DFT results

With r²SCAN, we obtain for Au6In5Bi (space group R32) a cell volume V (hexagonal axes) of 824.9 Å³ and a number of atoms in the cell of 36.
With PET-OMat-S (machine-learned potential), we obtain for CoPdSi2 (space group P2_1) a volume of the conventional unit cell (Z = 2) of 100.7 Å³.
With PET-OMat-S (machine-learned potential), we obtain for NiCdSn8 (space group C222) a unit cell volume (Z = 2) of 519.3 Å³.
With WC, we obtain for elemental iron (space group Fm-3m) a unit cell volume (4 atoms) of 40.00 Å³.
With GFN1-xTB (tight binding), we obtain for PbSi2N4 (space group Pm) a unit cell volume (14 atoms) of 178.2 Å³.
Calculations on Sn6Se2S3 (space group C2) with PBEsol yield a unit cell volume of 540.5 Å³ and a number of atoms in the cell of 22.
Calculations on AcSbS3 (space group P21/c) with r²SCAN+rVV10 yield a unit-cell volume of 500.0 Å³ and a number of formula units Z of 4.
With r²SCAN+rVV10, we obtain for Pb4ZnS4Se (space group R3m) a cell volume (hexagonal axes) of 928.1 Å³, a number of atoms in the cell of 30 and a volume per atom of 30.94 Å³.
With r²SCAN, we obtain for LaAgSeTe (space group R-3m) a unit cell volume (hexagonal axes) of 714.2 Å³, a number of atoms in the cell of 24 and a volume per atom of 29.76 Å³.
Calculations on rutile-type zirconium(IV) oxide (space group P4_2/mnm) with HSE06 yield a cell volume V of 76.50 Å³ and a number of atoms in the cell of 6.
With PBE, we obtain for Al3RhN (space group Pm-3m) a cell volume V of 61.75 Å³ and a number of formula units Z of 1.
Calculations on high-temperature Ru2Ge3 with HSE06 yield a unit cell volume (Z = 4) of 300.5 Å³.
Calculations on LuIrGe (space group Pnma) with r²SCAN yield a unit cell volume (Z = 4) of 213.2 Å³ and a volume per atom of 17.77 Å³.
With r²SCAN, we obtain for SrIn3 (space group P6_3/mmc) a cell volume (Z = 2) of 231.4 Å³.
With r²SCAN, we obtain for Bi2Al2V2O9 (space group Pbam) a unit cell volume of 386.7 Å³ and a number of atoms in the cell of 30.
Calculations on Heusler Co2FeGe (space group Fm-3m) with revTPSS yield a unit cell volume of 181.3 Å³ and a number of formula units Z of 4.
With HSE06, we obtain for Sc2HfN (space group Immm) a conventional cell volume of 145.3 Å³ and a number of atoms in the cell of 8.
With r²SCAN+rVV10, we obtain for C30H28Cl2N4O2Pt (space group P-1) a unit cell volume (Z = 1) of 656.6 Å³.
Calculations on Ga8P5As2Sb (space group R3m) with PBEsol yield a volume of the unit cell (hexagonal axes, 48 atoms) of 1042 Å³.
Calculations on FeAuO2 (space group R-3m) with r²SCAN yield a unit cell volume (hexagonal axes) of 148.6 Å³ and a number of formula units Z of 3.
With r²SCAN, we obtain for CaPt2Si3 (space group C2/m) a unit cell volume of 604.8 Å³ and a number of atoms in the cell of 36.
With r²SCAN, we obtain for Li2Al7O2N6F (space group I-4m2) a unit cell volume (Z = 2) of 369.4 Å³.
Calculations on ScInS2 (space group P6_3/mmc) with rev-vdW-DF2 yield a volume of the unit cell (8 atoms) of 177.8 Å³.
With PBEsol, we obtain for Ta2W (space group P4/nmm) a unit cell volume of 101.4 Å³ and a number of atoms in the cell of 6.